Calculated properties

crystal; space group; theory; remark; result
Nb2Co3B2; No. 12; r²SCAN; -; "E_hull 68 meV atom⁻¹; cohesion energy 6.05 eV atom⁻¹; density of states at the Fermi level 0.57 per eV per atom; unrenormalized Sommerfeld coefficient γ0 9.45 mJ/(mol K²); calculated density 8.37 g/cc"
VPt9Al2; P4/mmm; r²SCAN; -; "E_hull 0.0 meV atom⁻¹; cohesion energy 5.92 eV atom⁻¹; density of states at the Fermi level 0.62 per eV per atom; unrenormalized Sommerfeld coefficient γ0 17.6 mJ/(mol K²); calculated density 17.48 g/cc; ΔEf with SOC -0.651 eV atom⁻¹"
YMg3Ga2; No. 71; r²SCAN; -; "E_hull 41 meV atom⁻¹; cohesion energy 2.83 eV atom⁻¹; density of states at the Fermi level 0.38 per eV per atom; unrenormalized Sommerfeld coefficient γ0 5.34 mJ/(mol K²); calculated density 3.84 g/cc"
HoPdSn; No. 62; r²SCAN; 4f levels left out; "E_hull 10 meV atom⁻¹; density of states at the Fermi level 0.41 per eV per atom; unrenormalized Sommerfeld coefficient γ0 2.91 mJ/(mol K²); calculated density 9.95 g/cc; ΔEf with SOC -0.976 eV atom⁻¹"
Hf2MoIn; No. 123; r²SCAN; -; "E_hull 0.0 meV atom⁻¹; cohesion energy 5.46 eV atom⁻¹; density of states at the Fermi level 0.51 per eV per atom; unrenormalized Sommerfeld coefficient γ0 4.80 mJ/(mol K²); calculated density 11.81 g/cc; ΔEf with SOC -0.277 eV atom⁻¹"
NbWCr2; No. 225; r²SCAN; -; "E_hull 166 meV atom⁻¹; cohesion energy 5.21 eV atom⁻¹; density of states at the Fermi level 0.54 per eV per atom; unrenormalized Sommerfeld coefficient γ0 5.12 mJ/(mol K²); calculated density 11.16 g/cc; ΔEf with SOC 0.141 eV atom⁻¹"
Sc11Ni4Cu9; No. 65; r²SCAN; -; "E_hull 37 meV atom⁻¹; cohesion energy 4.37 eV atom⁻¹; density of states at the Fermi level 0.67 per eV per atom; unrenormalized Sommerfeld coefficient γ0 37.9 mJ/(mol K²); calculated density 5.54 g/cc"
Y3Mg3Ag2Au; No. 189; r²SCAN; -; "E_hull 11 meV atom⁻¹; cohesion energy 3.39 eV atom⁻¹; density of states at the Fermi level 0.82 per eV per atom; unrenormalized Sommerfeld coefficient γ0 17.37 mJ/(mol K²); calculated density 5.97 g/cc; ΔEf with SOC -0.439 eV atom⁻¹"
LaMnGa6; No. 123; r²SCAN; -; "E_hull 31 meV atom⁻¹; cohesion energy 3.41 eV atom⁻¹; density of states at the Fermi level 0.31 per eV per atom; unrenormalized Sommerfeld coefficient γ0 5.84 mJ/(mol K²); calculated density 6.70 g/cc"
YCu2Al; P63/mmc; r²SCAN; -; "E_hull 16 meV atom⁻¹; cohesion energy 4.27 eV atom⁻¹; density of states at the Fermi level 0.56 per eV per atom; unrenormalized Sommerfeld coefficient γ0 5.28 mJ/(mol K²); calculated density 5.83 g/cc"
La12Ir5Pt2; No. 12; r²SCAN; -; "E_hull 77 meV atom⁻¹; cohesion energy 5.69 eV atom⁻¹; density of states at the Fermi level 0.78 per eV per atom; unrenormalized Sommerfeld coefficient γ0 34.8 mJ/(mol K²); calculated density 8.46 g/cc; ΔEf with SOC -0.704 eV atom⁻¹"
La6IrPt5; No. 12; r²SCAN; -; "E_hull 38 meV atom⁻¹; cohesion energy 6.08 eV atom⁻¹; density of states at the Fermi level 0.47 per eV per atom; unrenormalized Sommerfeld coefficient γ0 13.4 mJ/(mol K²); calculated density 10.34 g/cc; ΔEf with SOC -1.094 eV atom⁻¹"